{"compound": "RuTe₂", "space_group": "C2/m, No. 12", "measured": "RuTe2 (pyrite type, Pa-3): formation enthalpy -179 kJ/mol, or -0.618 eV/atom (298 K); RuTe2 (pyrite, Pa-3): density 9.066 g/cm³", "method": "r²SCAN+rVV10", "energy above hull (E_hull) [meV atom⁻¹]": 147, "atomisation energy per atom [eV/atom]": 4.17, "electronic density of states at the Fermi level N(EF) [per eV per atom]": 0.26, "γ_band [mJ/(mol K²)]": 1.80, "ρ_calc [g/cm^3]": 7.96, "formation enthalpy with spin-orbit coupling [eV/atom]": -0.260}